tetragonal Ba₂NiAs₂ [I4/mmm] was studied in DFT-HSE06 (remark: doubtful), where its computed bandgap energy equals 0.6 eV.

rhombohedral CoIn₂GeO₆ [R3] was studied in DFT-HSE06, where its computed bandgap energy equals 2.6 eV.

Within DFT-r2SCAN, ThFeAsN [P4/nmm] is found to have a maximum local moment m_max of 2.89 μB, a saturation magnetisation μ_0M_s of 0.00 T and an energetic preference for ferromagnetism over the lowest-lying alternative ordering of -326 meV per magnetic atom.

monoclinic Y₂CoMnO₆ [P2₁/c] was studied in r²SCAN+U, where its average volume per atom equals 11 A^3/atom.

Y4PdAl [F-43m] was studied in DFT-r2SCAN, where its imaginary part of the interband dielectric function at 0.5 eV equals 63, its imaginary part of the interband dielectric function at 0.75 eV equals 33, its imaginary part of the interband dielectric function at 1 eV equals 34, its imaginary part of the interband dielectric function at 1.25 eV equals 30, its imaginary part of the interband dielectric function at 1.5 eV equals 24 and its imaginary part of the interband dielectric function at 2 eV equals 18.

Within DFT-r2SCAN, HgAt [F-43m] is found to have an enthalpy of formation of -0.1 eV atom⁻¹.

monoclinic ScZr₄N [C2/c] was studied in DFT-r2SCAN (remark: metallic, and in good metals electrons carry most of the heat), where its Pugh ratio (K/G) equals 1.92, its compressional wave velocity equals 5.52 km/s, its v_t equals 3.06 km/s, its mean sound speed equals 3.40 km/s, its Debye temperature (Θ_D) equals 371 K and its amorphous limit of the lattice thermal conductivity equals 0.87 W/m-K.

orthorhombic MoRuBi₄ [P2₁2₁2] was studied in r²SCAN+rVV10, where its net magnetization equals 0.0 Bohr magnetons per atom.

Hf2Ni3Al [P63/mmc] was studied in DFT-r2SCAN, where its volume-normalised absorption cross-section of a small spherical particle in water over 400–700 nm equals 13 μm²/μm³ and its volume-normalised absorption cross-section of a small spherical particle in water over 700–1350 nm equals 5.0 μm²/μm³.

Within DFT-r2SCAN, a random mixed crystal of CaLu₀.₇₅Al₁.₂₅O₄ [Pnma] is found to have an energy of mixing of 79.0 meV per atom, a symmetric Margules parameter W of 1.180 eV per shared site, a ρ_calc of 5.89 g/cm^3 and a relative volume of mixing ΔV_mix/V_Vegard of 1.1 %.

Within r²SCAN+U, LiPbCrO4 [Imma] is found to have an electric field gradient V_zz at Cr of -1.08 ×10²¹ V/m², an electric field gradient asymmetry η at the chromium nucleus of 0.38, a magnitude of the Cr quadrupole coupling constant of 3.91 MHz and a highest NQR transition frequency for Cr of 2.00 MHz.

Within DFT-r2SCAN, monoclinic Y₆AuSe₃S₂ [C2/m] is found to have an elastic constant C44 of 62.0 GPa, an elastic constant C55 of 60.2 GPa, an elastic constant C66 of 46.4 GPa, an elastic constant C15 of -22.1 GPa, an elastic constant C25 of 22.1 GPa and an elastic constant C35 of -1.9 GPa.

Sr2Pb2HoCu3O8 [P21/c] was studied in r²SCAN+U, where its electric field gradient V_zz at Sr equals -0.82 ×10²¹ V/m², its electric field gradient asymmetry η at the strontium nucleus equals 0.87, its magnitude of the Sr quadrupole coupling constant equals 6.05 MHz, its highest NQR transition frequency for Sr equals 0.944 MHz, its electric field gradient V_zz at Pb equals -47.6 ×10²¹ V/m² and its electric field gradient asymmetry η at the lead nucleus equals 0.37.

Within DFT-r2SCAN, the (010) surface of MgB7 [Imma] (ending in 2 Mg over B, from the bulk band edges) is found to have a surface ionization energy of 4.2 eV.

monoclinic YCuSn₂S₄ [P2/m] was studied in DFT-r2SCAN, where its average volume per atom equals 22 A^3/atom.

Within r²SCAN + spin-orbit coupling, cubic Mn₃Co₈Si₅ [Pm3̄m] is found to have a spin magnetisation of 1.15 T.

Y3ZrTi2N6 [C2/m] was studied in DFT-r2SCAN, where its enthalpy of formation equals -1.9 eV atom⁻¹.

orthorhombic SrCa₂Rh₆P₆ [Immm] was studied in DFT-r2SCAN, where its 450 nm reflectance equals 45 %, its 550 nm reflectance equals 44 %, its 633 nm reflectance equals 49 % and its 650 nm reflectance equals 49 %.

rhombohedral ordered Ba₀.₅Ca₀.₅Te [R3̄m] was studied in r²SCAN+rVV10, where its elastic constant C11 equals 62.6 GPa, its elastic constant C12 equals 19.7 GPa, its elastic constant C13 equals 26.5 GPa, its elastic constant C33 equals 59.1 GPa, its elastic constant C44 equals 29.8 GPa and its elastic constant C14 equals 9.9 GPa.

Within r²SCAN+rVV10, Rb6O2Se [P31m] is found to have a 1D u_rms(Rb) at 0 K of 0.056 Å, a 1D u_rms(O) at 0 K of 0.076 Å and a 1D u_rms(Se) at 0 K of 0.054 Å.

orthorhombic AgCrHfS₄ [Imma] (600 K) was studied in DFT-r2SCAN, where its phonon frequency at 50% of cumulative κ_lat (grain size 100 nm) equals 42 1/cm and its phonon frequency at 90% of cumulative κ_lat (grain size 100 nm) equals 191 1/cm.

Cerium incorporated on the calcium sublattice in orthorhombic CaAlO(BO₃) [Ccc2] was studied in r²SCAN with HSE06 band edges (remark: further charges may be stable), where its ε(+2/+1) − E_v equals 2.04 eV, its E_c − ε(+2/+1) equals 4.55 eV, its ε(+1/0) − E_v equals 5.91 eV and its donor ionization energy (+1/0) equals 0.67 eV.

Within SOGGA, tetragonal TaTiNb₄Si₄ [P4/m] (biaxial ε_∥ = +0.5%, (001) plane) is found to have an electronic DOS in a window of about ±0.2 eV centered on the Fermi energy of 0.561 states/eV per atom, an E_strained − E_unstrained of 0.770 meV per atom and a half-trace of the in-plane stress tensor (compression negative) of 1.906 GPa.

Within r²SCAN+rVV10, triclinic C₁₇H₁₃BF₂N₂O [P1̄] is found to have an average volume per atom of 9 A^3/atom.

Within r²SCAN+U, rhombohedral MnFe₂TiO₆ [R3̄] is found to have a computed minimum direct band gap of 1.38 eV.

Within DFT-r2SCAN, orthorhombic Ti₂Bi [Cmcm] is found to have a net magnetization of 0.0 Bohr magnetons per atom.

Within DFT-r2SCAN, orthorhombic NiPt₃ [Pnma] is found to have a Ni 3d orbital occupancy per atom of 8.7, a nickel 3d band centre (filled states only, Fermi level at zero) of -2.24 eV, a Pt 5d orbital occupancy per atom of 9.0 and a platinum 5d band centre (filled states only, Fermi level at zero) of -3.54 eV.

tetragonal Sc₃Rh₂Ga [P4/mmm] was studied in DFT-r2SCAN, where its computed bandgap energy equals 0.0 eV.

Np(SO4)2 [C2/m] was studied in DFT-r2SCAN, where its convex hull distance ΔE_hull equals 0.0 meV per atom, its E_coh per atom equals 4.95 eV atom⁻¹, its ρ_calc equals 5.48 g/cm^3 and its spin-orbit-corrected formation energy per atom equals -1.950 eV atom⁻¹.

Within DFT-HSE06, the monoclinic Mg₄PdBi(0 0 1) surface [C2/c] (7.9 Å slab) (remark: doubtful: it includes the strain energy of another functional's geometry) is found to have a specific surface energy of 0.8 J/m2.

Within DFT-r2SCAN, the (110) surface of AgAl3 [P4/nmm] (8.1 Å film) is found to have a specific surface energy of 1.0 J/m2.

La on Y's site in YF3 [P63/m] (in the growth that favours it most) was studied in r²SCAN with HSE06 band edges, where its E_form (E_F at midgap) equals 0.45 eV.